YIrGe2 (Immm) was studied in HSE06 + spin-orbit coupling, where its undoped conductivity over relaxation time (a, 300 K) equals 420 ×10¹⁸ per Ω m s, its undoped conductivity over relaxation time (a, 600 K) equals 420 ×10¹⁸ per Ω m s, its undoped conductivity over relaxation time (a, 900 K) equals 420 ×10¹⁸ per Ω m s, its undoped conductivity over relaxation time (b, 300 K) equals 85 ×10¹⁸ per Ω m s, its undoped conductivity over relaxation time (b, 600 K) equals 87 ×10¹⁸ per Ω m s and its undoped conductivity over relaxation time (b, 900 K) equals 90 ×10¹⁸ per Ω m s.

Within r2SCAN + spin-orbit coupling, AuAlTe2 (Pccm) is found to have a undoped conductivity over relaxation time (600 K) of 9e-05 ×10¹⁸ per Ω m s and a undoped conductivity over relaxation time (900 K) of 0.0054 ×10¹⁸ per Ω m s.

CuAuAl2O4 (P-6m2) was studied in r2SCAN + spin-orbit coupling (remark: The undoped crystal's own electrons and holes change the coefficient by 10 μV/K or more up to 10¹⁸ per cm³ at 900 K, and the second set's often at heavier doping and lower temperature too. Those values hang on the gap, and on giving electrons and holes the same relaxation time. r2SCAN usually makes a gap too narrow. HSE06 gives these bands a gap of 2.11 eV), where its undoped conductivity over relaxation time (a, 900 K) equals 0.0041 ×10¹⁸ per Ω m s and its undoped conductivity over relaxation time (c, 900 K) equals 0.0046 ×10¹⁸ per Ω m s.

BaSr3Sb2O (I4mm) was studied in r2SCAN + spin-orbit coupling (remark: The undoped crystal's own electrons and holes change the coefficient by 10 μV/K or more up to 10¹⁸ per cm³ at 900 K, and the second set's often at heavier doping and lower temperature too. Those values hang on the gap, and on giving electrons and holes the same relaxation time. r2SCAN usually makes a gap too narrow. HSE06 gives these bands a gap of 1.13 eV), where its undoped conductivity over relaxation time (600 K) equals 0.00045 ×10¹⁸ per Ω m s and its undoped conductivity over relaxation time (900 K) equals 0.016 ×10¹⁸ per Ω m s.

wurtzite aluminum antimonide was studied in r2SCAN + spin-orbit coupling (remark: The undoped crystal's own electrons and holes change the coefficient by 10 μV/K or more up to 10¹⁸ per cm³ at 900 K, and the second set's often at heavier doping and lower temperature too. Those values hang on the gap, and on giving electrons and holes the same relaxation time. r2SCAN usually makes a gap too narrow. HSE06 gives these bands a gap of 1.42 eV), where its undoped conductivity over relaxation time (900 K) equals 0.0083 ×10¹⁸ per Ω m s.

ordered In0.5Al0.5Sb (I-42d) was studied in HSE06 + spin-orbit coupling, where its undoped conductivity over relaxation time (600 K) equals 4.8e-05 ×10¹⁸ per Ω m s and its undoped conductivity over relaxation time (900 K) equals 0.0047 ×10¹⁸ per Ω m s.

Within HSE06 + spin-orbit coupling, delafossite CuInO2 (R-3m) is found to have a undoped conductivity over relaxation time (900 K) of 0.00046 ×10¹⁸ per Ω m s.

Within r2SCAN + spin-orbit coupling, HoH3 (holmium trihydride) (P-3c1) (remark: The undoped crystal's own electrons and holes change the coefficient by 10 μV/K or more up to 10¹⁹ per cm³ at 300 K, up to 10¹⁹ at 600 K and up to 10²⁰ at 900 K, and the second set's often at heavier doping and lower temperature too. Those values hang on the gap, and on giving electrons and holes the same relaxation time. r2SCAN usually makes a gap too narrow. In the DFT code and without spin-orbit coupling, HSE06 gives these bands a gap of 0.18 eV) is found to have a undoped conductivity over relaxation time (a, 300 K) of 1.6 ×10¹⁸ per Ω m s, a undoped conductivity over relaxation time (a, 600 K) of 3.3 ×10¹⁸ per Ω m s, a undoped conductivity over relaxation time (a, 900 K) of 5.2 ×10¹⁸ per Ω m s, a undoped conductivity over relaxation time (c, 300 K) of 1.6 ×10¹⁸ per Ω m s, a undoped conductivity over relaxation time (c, 600 K) of 3.4 ×10¹⁸ per Ω m s and a undoped conductivity over relaxation time (c, 900 K) of 5.2 ×10¹⁸ per Ω m s.

Within r2SCAN + spin-orbit coupling, GeAs4Se8 (F-43m) (remark: The undoped crystal's own electrons and holes change the coefficient by 10 μV/K or more up to 10¹⁸ per cm³ at 600 K and up to 10¹⁹ at 900 K, and the second set's often at heavier doping and lower temperature too. Those values, of which some even have their sign reversed, hang on the gap, and on giving electrons and holes the same relaxation time. r2SCAN usually makes a gap too narrow. HSE06 gives these bands a gap of 0.85 eV) is found to have a undoped conductivity over relaxation time (300 K) of 0.00013 ×10¹⁸ per Ω m s, a undoped conductivity over relaxation time (600 K) of 0.072 ×10¹⁸ per Ω m s and a undoped conductivity over relaxation time (900 K) of 0.72 ×10¹⁸ per Ω m s.

Within HSE06 + spin-orbit coupling, AgCuHgGeS4 (I-4) is found to have a undoped conductivity over relaxation time (a, 600 K) of 0.00023 ×10¹⁸ per Ω m s, a undoped conductivity over relaxation time (a, 900 K) of 0.013 ×10¹⁸ per Ω m s, a undoped conductivity over relaxation time (c, 600 K) of 0.00022 ×10¹⁸ per Ω m s and a undoped conductivity over relaxation time (c, 900 K) of 0.012 ×10¹⁸ per Ω m s.

In5As3S3 (Pmm2) was studied in HSE06 + spin-orbit coupling, where its undoped conductivity over relaxation time (a, 600 K) equals 0.00042 ×10¹⁸ per Ω m s, its undoped conductivity over relaxation time (a, 900 K) equals 0.016 ×10¹⁸ per Ω m s, its undoped conductivity over relaxation time (b, 600 K) equals 0.00015 ×10¹⁸ per Ω m s, its undoped conductivity over relaxation time (b, 900 K) equals 0.0058 ×10¹⁸ per Ω m s, its undoped conductivity over relaxation time (c, 600 K) equals 0.00021 ×10¹⁸ per Ω m s and its undoped conductivity over relaxation time (c, 900 K) equals 0.0082 ×10¹⁸ per Ω m s.

CuAu-ordered In0.5Al0.5As (P-4m2) was studied in r2SCAN + spin-orbit coupling, where its undoped conductivity over relaxation time (600 K) equals 3e-05 ×10¹⁸ per Ω m s and its undoped conductivity over relaxation time (900 K) equals 0.0027 ×10¹⁸ per Ω m s.

Within r2SCAN + spin-orbit coupling, In5SnSb3Te (P1) (remark: The undoped crystal's own electrons and holes change the coefficient by 10 μV/K or more up to 10¹⁹ per cm³ at 300 K, up to 10¹⁹ at 600 K and up to 10²⁰ at 900 K, and the second set's often at heavier doping and lower temperature too. Those values, of which some even have their sign reversed, hang on the gap, and on giving electrons and holes the same relaxation time. r2SCAN usually makes a gap too narrow. HSE06 gives these bands a gap of 0.12 eV) is found to have a undoped conductivity over relaxation time (best conducting, 300 K) of 0.42 ×10¹⁸ per Ω m s, a undoped conductivity over relaxation time (best conducting, 600 K) of 1.1 ×10¹⁸ per Ω m s, a undoped conductivity over relaxation time (best conducting, 900 K) of 2.0 ×10¹⁸ per Ω m s, a undoped conductivity over relaxation time (second, 300 K) of 0.40 ×10¹⁸ per Ω m s, a undoped conductivity over relaxation time (second, 600 K) of 1.1 ×10¹⁸ per Ω m s and a undoped conductivity over relaxation time (second, 900 K) of 2.0 ×10¹⁸ per Ω m s.

AgZn2InTe4 (I-42m) was studied in r2SCAN + spin-orbit coupling (remark: The undoped crystal's own electrons and holes change the coefficient by 10 μV/K or more up to 10¹⁸ per cm³ at 900 K, and the second set's often at heavier doping and lower temperature too. Those values hang on the gap, and on giving electrons and holes the same relaxation time. r2SCAN usually makes a gap too narrow. HSE06 gives these bands a gap of 1.28 eV), where its undoped conductivity over relaxation time (a, 600 K) equals 0.00056 ×10¹⁸ per Ω m s, its undoped conductivity over relaxation time (a, 900 K) equals 0.018 ×10¹⁸ per Ω m s, its undoped conductivity over relaxation time (c, 600 K) equals 0.00051 ×10¹⁸ per Ω m s and its undoped conductivity over relaxation time (c, 900 K) equals 0.016 ×10¹⁸ per Ω m s.

Hf2RuPdSb2 (I-42d) was studied in r2SCAN + spin-orbit coupling (remark: The undoped crystal's own electrons and holes change the coefficient by 10 μV/K or more up to 10¹⁸ per cm³ at 900 K, and the second set's often at heavier doping and lower temperature too. Those values hang on the gap, and on giving electrons and holes the same relaxation time. HSE06 gives these bands a gap of 1.12 eV), where its undoped conductivity over relaxation time (a, 600 K) equals 0.0015 ×10¹⁸ per Ω m s, its undoped conductivity over relaxation time (a, 900 K) equals 0.053 ×10¹⁸ per Ω m s, its undoped conductivity over relaxation time (c, 600 K) equals 0.0012 ×10¹⁸ per Ω m s and its undoped conductivity over relaxation time (c, 900 K) equals 0.040 ×10¹⁸ per Ω m s.

Within r2SCAN + spin-orbit coupling, Ag2Al2Te3S (C2) is found to have a undoped conductivity over relaxation time (best conducting, 900 K) of 0.00018 ×10¹⁸ per Ω m s, a undoped conductivity over relaxation time (second, 900 K) of 0.00017 ×10¹⁸ per Ω m s and a undoped conductivity over relaxation time (third, 900 K) of 0.00016 ×10¹⁸ per Ω m s.